compound  space group  functional  remark  result
Fe2IrZn  P4/mmm  DFT-r2SCAN  -  volume of the conventional unit cell (Z = 1) 51.96 Å³; volume per atom 12.99 Å³
orthorhombic HfTiTa2Mo2Pb2  Cmmm  DFT-PBEsol  -  unit-cell volume 643.8 Å³; number of formula units Z 4; volume per atom 20.12 Å³
monoclinic AgCuMgSiS4  Pc  DFT-r2SCAN  -  conventional cell volume 321.3 Å³; number of atoms in the cell 16; volume per atom 20.08 Å³
hexagonal Ti3Ni3Ge2Si  P-6  MACE-MPA-0 (machine-learned potential)  -  volume of the unit cell 123.9 Å³; number of formula units Z 1
Rb2PtP2  Cmcm  DFT-PBE  -  cell volume V (Z = 4) 599.8 Å³
orthorhombic Zr3Ti2C4N  Imm2  PET-OMat-S (machine-learned potential)  -  unit cell volume 236.9 Å³; number of formula units Z 2
orthorhombic LaI3  Cmcm  r2SCAN+D3(BJ)  -  unit cell volume 631.1 Å³; number of atoms in the cell 16
rhombohedral Cd2Zn5S6Se  R3m  DFT (LDA)  -  cell volume V (hexagonal axes) 865.0 Å³; number of formula units Z 3
orthorhombic ScIr2As2  Fmmm  DFT-PBEsol  -  unit cell volume 338.9 Å³; number of formula units Z 4; volume per atom 16.94 Å³
monoclinic Au8Ag2InGa  C2/m  PET-MAD-S 1.6 (machine-learned potential)  -  unit-cell volume 427.1 Å³; number of formula units Z 2
monoclinic CaAs2  P21/m  SevenNet-0 (machine-learned potential)  doubtful: it relaxed to a cell whose proportions differ from the given one's by over 8%  conventional cell volume (Z = 2) 141.8 Å³
hexagonal NbTaTe4  P-6m2  rev-vdW-DF2  -  unit cell volume 161.3 Å³; number of formula units Z 1